First-principles data

Ti4P3/ZnSe(110) interface by r2SCAN with HSE06 band edges (remark: this method failed its lab check) => E_c − E_F at the interface 0.54 eV, E_F − E_v at the interface 1.76 eV
LiSnF5 [#15] by HSE06 => calculated VBM–CBM gap 6.89 eV